Simulation summary

r²SCAN predicts that Al2N3NaZn in Pmn21, no. 31 has a unit cell volume (Z = 2) of 165.6 Å³.
r2SCAN+rVV10 gives Tl2TiSi3O9 in P63/m a unit cell volume (30 atoms) of 401.1 Å³ and a volume per atom of 13.37 Å³.
r²SCAN gives NaPbSb in P63mc, no. 186 a unit cell volume (Z = 2) of 195.4 Å³.
r2SCAN-L predicts that AlLa3O in Pm-3m, no. 221 has a unit cell volume of 127.3 Å³ and a number of atoms in the cell of 5.